{"compound": "CaV₃Sb₄", "space_group": "Fmmm", "system": "substitutional Nb on the vanadium site (site 1 of 2), substituted fraction x = 1/12", "method": "r2SCAN meta-GGA", "remark": "doubtful: the cell, or its vacuum, may be too small for this result", "mean distance from the doped site to its 10 nearest neighbours [Å]": 2.832}